Simulation summary

trigonal Rh₃Ge₂ in P3̄m1, #164 by r2SCAN → Vzz(Ge) 5.73 ×10²¹ V/m², EFG asymmetry parameter η at the Ge site 0.00, magnitude of CQ(Ge) 27.1 MHz, max. NQR freq. (Ge) 4.52 MHz
orthorhombic Ba₂GeSe₄ in Ama2, #40, -2.4% biaxial strain in (001), no Poisson relaxation by r2SCAN → strain energy 7.258 meV/atom, ⟨σ∥⟩ (tension positive) -1.563 GPa
tetragonal Pt₃V₂ in I4/mmm, #139 by optB86b-vdW → formation energy -0.6 eV/atom
breyite (CaSiO3) in P-1, neutral Ca vacancy, site 2i at 0.41 0.77 0.35, Ca-rich by r2SCAN → E_form 10.7 eV